{"formula": "LaZnNiGe2", "sg": "I-4m2", "case": "magnesium dopant on a zinc site, substituted fraction x = 1/5", "xc": "HSE", "electronic density of states near the Fermi level (within about 0.4 eV) [states/eV per atom]": 0.232}
{"formula": "InCo5S8", "sg": "C2/m", "xc": "r²SCAN", "electronic density of states near the Fermi level (within about 0.4 eV) [states/eV per atom]": 0.358}
{"formula": "L10 VIr", "sg": "P4/mmm", "xc": "SOGGA", "electronic density of states near the Fermi level (within about 0.4 eV) [states/eV per atom]": 1.051}
{"formula": "Ti12HfIn3", "sg": "Imm2", "xc": "GGA-PBEsol", "electronic density of states near the Fermi level (within about 0.4 eV) [states/eV per atom]": 1.221, "Ti3In–Ti3Hf mixing energy (P63/mmc endmembers as reference) [meV/atom]": 16.52}